Computed values

Compound & Symmetry & Functional & Onset of direct absorption at 10 per μm [eV] & Direct absorption at 589 nm [per μm] & Efficiency of an ideal solar cell 0.5 μm thick by direct absorption [%] \\
\hline
Cs2LiYAt6 & Fm-3m & r2SCAN+rVV10 shifted to the HSE06 gap & 3.89 & 0.00 & 0.8 \\
K2Mn2(SO4)3 & P213 & r2SCAN+U shifted to the HSE06 gap & 7.68 & 0.00 & 0.0 \\
cubic O$_3$Y$_2$ & - & r2SCAN shifted to the HSE06 gap & 6.44 & 0.00 & 0.0 \\
I$_8$Li$_6$Ti & R$\bar{3}$m, no. 166 & r2SCAN+U+rVV10 shifted to the HSE06 gap & 5.16 & 0.00 & 0.6 \\
Ra2EuSbO6 & Fm-3m & r2SCAN shifted to the HSE06 gap & 3.74 & 0.00 & 1.3 \\
Ba2FeSbO6 & Fm-3m & r2SCAN+U shifted to the HSE06 gap & 3.77 & 0.00 & 1.0 \\
Cs$_2$F$_6$Si & Fm$\bar{3}$m, no. 225 & r2SCAN shifted to the HSE06 gap & 10.33 & 0.00 & 0.0 \\
CsF$_{10}$Pm$_3$ & Fm$\bar{3}$m, no. 225 & r2SCAN shifted to the HSE06 gap & 9.49 & 0.00 & 0.0 \\